Computed values

NiPdIr4Si4 (C2/m)
functional: BEEF-vdW
unit cell volume: 286.9 Å³
number of atoms in the cell: 20

La<sub>5</sub>RuSn<sub>2</sub> (Pbam)
functional: PBEsol
unit-cell volume: 483.5 Å³
number of formula units Z: 2
volume per atom: 30.22 Å³